YO2 in P42/mnm; MACE-MPA-0 (machine-learned potential); ΔE (vs. C2/m phase): 390.1 meV atom⁻¹
Ir2PtNiAl2 in P4mm; HSE06; density of states within about 0.2 eV of the Fermi energy: 0.365 states/eV per atom; Hill shear modulus: 112.8 GPa; modulus of elasticity (Hill average): 293.2 GPa; C11: 378.2 GPa; C12: 158.4 GPa; C13: 197.8 GPa
Lu3Ga5 in Pnma; r2SCAN; density of states at the Fermi level: 0.45 per eV per atom
CdO (100) on Ge (111); r2SCAN+rVV10; work of separation: 1.61 J/m^2; shortest interfacial contact distance: 1.84 angstrom
La2NiCuZn4 in Amm2; r2SCAN; reflectivity (450 nm): 57 %; reflectivity (550 nm): 61 %; reflectivity (633 nm): 59 %; reflectivity (650 nm): 59 %
Y4CuTe4 in Pnma; r2SCAN; magnetization M: 0.0 Bohr magnetons per atom
Ni4Ag2Si7 in C2/m; r2SCAN; average atomic basin volume of nickel from Bader analysis: 13.0 Å³; average atomic basin volume of silver from Bader analysis: 17.8 Å³; average atomic basin volume of silicon from Bader analysis: 13.2 Å³
CoNi2Cu2 in P-3m1; MACE-MPA-0 (machine-learned potential) (remark: without LO-TO splitting); maximum zone-center phonon frequency (no LO-TO splitting): 259 cm⁻¹
alpha-bismuth ferrite, under uniaxial strain of -0.5% in the [0001] direction; HSE06 (remark: without LO-TO splitting); maximum zone-center phonon frequency (no LO-TO splitting): 675 cm⁻¹ [experiment: unstrained BiFeO3 (rhombohedral R3c): highest zone-centre phonon 525 cm⁻¹ (bulk sample, E mode, Raman spectroscopy)]
Sc3AlSi2 in Immm; r2SCAN; average atomic basin volume of scandium from Bader analysis: 12.0 Å³; average atomic basin volume of aluminum from Bader analysis: 15.6 Å³; average atomic basin volume of silicon from Bader analysis: 30.5 Å³
Na2NdSmS4 in P2/m; r2SCAN (remark: 4f levels left out); ΔE_hull: 1 meV atom⁻¹; theoretical density: 4.04 g cm⁻³
BaPt2Ga in R-3m; r2SCAN; ε″ (interband, 3 eV): 8.2; ε″ (interband, 5 eV): 5.3
Ba2SiO4 in Pnma; r2SCAN; number of electrons in occupied 5p states per Ba atom: 5.9; normalized first moment of the occupied Ba 5p projected density of states about the VBM: -10.63 eV; number of electrons in occupied 3p states per Si atom: 0.9; normalized first moment of the occupied Si 3p projected density of states about the VBM: -3.25 eV; number of electrons in occupied 2p states per O atom: 5.3; normalized first moment of the occupied O 2p projected density of states about the VBM: -1.76 eV
Sc2V2SnGe in I4mm; r2SCAN; magnetization M: 0.0 Bohr magnetons per atom
(11-22)-oriented NiInGaF6 surface in P312, F termination above NiInGaF4, from the bulk band edges; HSE06; valence band maximum below the vacuum level: 6.9 eV
BiSc3S6 in P21/m; r2SCAN+SOC; Seebeck coefficient along the maximum-conductivity direction at zero doping and T = 900 K: 275 uV/K; 900 K undoped thermopower along the axis of second-highest σ: 758 uV/K; thermopower S at 900 K (undoped, direction of third-highest electrical conductivity): 645 uV/K